With r2SCAN+rVV10, we obtain for Ag2SnCl4 in I41/amd an electron effective mass m_n* (density of states) of 1.3 m₀, an effective DOS N_c (T = 300 K) of 3.7e+19 cm⁻³, a gap to the next-higher conduction band of 1.25 eV, an effective mass (holes) of 2.2 m₀, a hole DOS mass m_dh of 8.6 m₀ and an effective density of states for holes at T = 300 K of 6.3e+20 cm⁻³.

With r2SCAN+rVV10, we obtain for C16H13ClO2 in P21 an electron effective mass m_n* (density of states) of 8.2 m₀, an effective DOS N_c (T = 300 K) of 5.9e+20 cm⁻³, a gap to the next-higher conduction band of 0.00 eV, an effective mass (holes) of 3.8 m₀, a hole DOS mass m_dh of 6.3 m₀ and an effective density of states for holes at T = 300 K of 4e+20 cm⁻³.

With r2SCAN+U, we obtain for CeHf2MoO8 in Cmmm an electron effective mass m_n* (density of states) of 27 m₀, an effective DOS N_c (T = 300 K) of 3.6e+21 cm⁻³, a CB1–CB2 separation within the CBM spin channel of 0.10 eV, an effective mass (holes) of 8.6 m₀, a hole DOS mass m_dh of 8.4 m₀ and an effective density of states for holes at T = 300 K of 6.1e+20 cm⁻³.

Calculations on LaZrF7 in P21 with r2SCAN yield an electron effective mass m_n* (density of states) of 8.4 m₀, an effective DOS N_c (T = 300 K) of 6.1e+20 cm⁻³, a gap to the next-higher conduction band of 0.00 eV, an effective mass (holes) of 22 m₀, a hole DOS mass m_dh of 16 m₀ and an effective density of states for holes at T = 300 K of 1.6e+21 cm⁻³.

With r2SCAN, we obtain for Na2Pt(SeO3)2 in C2/m an electron effective mass m_n* (density of states) of 2.5 m₀, an effective DOS N_c (T = 300 K) of 9.8e+19 cm⁻³, a gap to the next-higher conduction band of 1.19 eV, an effective mass (holes) of 7.3 m₀, a hole DOS mass m_dh of 17 m₀ and an effective density of states for holes at T = 300 K of 1.7e+21 cm⁻³.

With r2SCAN, we obtain for Sr2BiIrO6 in R-3 an electron effective mass m_n* (density of states) of 13 m₀, an effective DOS N_c (T = 300 K) of 1.1e+21 cm⁻³, a CB1–CB2 separation within the CBM spin channel of 0.00 eV, an effective mass (holes) of 2.5 m₀, a hole DOS mass m_dh of 6.2 m₀ and an effective density of states for holes at T = 300 K of 3.8e+20 cm⁻³.

Calculations on C7H10NO6P in P-1 with r2SCAN+rVV10 yield an electron effective mass m_n* (density of states) of 3.9 m₀, an effective DOS N_c (T = 300 K) of 1.9e+20 cm⁻³, a gap to the next-higher conduction band of 0.06 eV, an effective mass (holes) of 6.3 m₀, a hole DOS mass m_dh of 9.3 m₀ and an effective density of states for holes at T = 300 K of 7.1e+20 cm⁻³.

With r2SCAN, we obtain for Sc4Hf3O12 in P-1 an electron effective mass m_n* (density of states) of 3.8 m₀, an effective DOS N_c (T = 300 K) of 1.8e+20 cm⁻³, a gap to the next-higher conduction band of 0.02 eV, an effective mass (holes) of 4.3 m₀, a hole DOS mass m_dh of 8.5 m₀ and an effective density of states for holes at T = 300 K of 6.2e+20 cm⁻³.

With r2SCAN+rVV10, we obtain for C5H4CaN2O5 in P21/c an electron effective mass m_n* (density of states) of 4.9 m₀, an effective DOS N_c (T = 300 K) of 2.7e+20 cm⁻³, a gap to the next-higher conduction band of 0.03 eV, an effective mass (holes) of 2.5 m₀, a hole DOS mass m_dh of 4.3 m₀ and an effective density of states for holes at T = 300 K of 2.2e+20 cm⁻³.

With r2SCAN+rVV10, we obtain for manganese bismuth selenide (Bi2MnSe4) in Fd-3m an electron effective mass m_n* (density of states) of 0.50 m₀, an effective DOS N_c (T = 300 K) of 8.9e+18 cm⁻³, a CB1–CB2 separation within the CBM spin channel of 0.25 eV, an effective mass (holes) of 1.2 m₀, a hole DOS mass m_dh of 5.7 m₀ and an effective density of states for holes at T = 300 K of 3.4e+20 cm⁻³.

With r2SCAN, we obtain for AgCu2SiF8 in P-1 an electron effective mass m_n* (density of states) of 12 m₀, an effective DOS N_c (T = 300 K) of 1e+21 cm⁻³, a CB1–CB2 separation within the CBM spin channel of 0.96 eV, a separation between the spin-up and spin-down conduction band minima of 0.98 eV, a hole DOS mass m_dh of 21 m₀ and an effective density of states for holes at T = 300 K of 2.3e+21 cm⁻³.

With r2SCAN, we obtain for CsTl5O8 in C2/m an electron effective mass m_n* (density of states) of 0.28 m₀, an effective DOS N_c (T = 300 K) of 3.8e+18 cm⁻³, a gap to the next-higher conduction band of 2.65 eV, an effective mass (holes) of 4.2 m₀, a hole DOS mass m_dh of 9.7 m₀ and an effective density of states for holes at T = 300 K of 7.6e+20 cm⁻³.

With r2SCAN+U, we obtain for Sc2CrF8 in C2/m an electron effective mass m_n* (density of states) of 2.2 m₀, an effective DOS N_c (T = 300 K) of 8.1e+19 cm⁻³, a CB1–CB2 separation within the CBM spin channel of 0.49 eV, a separation between the spin-up and spin-down conduction band minima of 0.49 eV, an effective mass (holes) of 4.2 m₀ and a hole DOS mass m_dh of 5.5 m₀.

Calculations on BiZnInS4 in Imma with r2SCAN yield an electron effective mass m_n* (density of states) of 0.24 m₀, an effective DOS N_c (T = 300 K) of 3e+18 cm⁻³, a gap to the next-higher conduction band of 0.34 eV, an effective mass (holes) of 0.91 m₀, a hole DOS mass m_dh of 2.1 m₀ and an effective density of states for holes at T = 300 K of 7.4e+19 cm⁻³.

Calculations on CsNa2MnO4 in I-42m with r2SCAN+U yield an electron effective mass m_n* (density of states) of 15 m₀, an effective DOS N_c (T = 300 K) of 1.5e+21 cm⁻³, a CB1–CB2 separation within the CBM spin channel of 0.00 eV, an effective mass (holes) of 2.4 m₀, a hole DOS mass m_dh of 3.6 m₀ and an effective density of states for holes at T = 300 K of 1.7e+20 cm⁻³.

With r2SCAN+rVV10, we obtain for Hg2CdS3 in Cmc21 an electron effective mass m_n* (density of states) of 0.062 m₀, an effective DOS N_c (T = 300 K) of 3.8e+17 cm⁻³, a gap to the next-higher conduction band of 1.60 eV, an effective mass (holes) of 0.98 m₀, a hole DOS mass m_dh of 1.5 m₀ and an effective density of states for holes at T = 300 K of 4.5e+19 cm⁻³.